Simulation summary

At the r2SCAN meta-GGA level, KAl5S8 (C2/m) shows an energy above the convex hull of 43 meV/atom, a cohesive energy of 4.33 eV atom⁻¹ and a calculated density of 2.71 g/cm^3.

At the r2SCAN+rVV10 level, C14H16N4O4Sn (P-1) shows an energy above the convex hull of 402 meV/atom, a cohesive energy of 4.66 eV atom⁻¹, a calculated density of 1.86 g/cm^3 and a formation energy with SOC of -0.065 eV atom⁻¹.

At the r2SCAN+rVV10 level, Au(SeO3)Br (P-1) shows an energy above the convex hull of 0.0 meV/atom, a cohesive energy of 3.25 eV atom⁻¹, a calculated density of 6.12 g/cm^3 and a formation energy with SOC of -0.501 eV atom⁻¹.

At the r2SCAN+rVV10 level, C13H11N (P21) shows an energy above the convex hull of 137 meV/atom, a cohesive energy of 5.25 eV atom⁻¹ and a calculated density of 1.39 g/cm^3.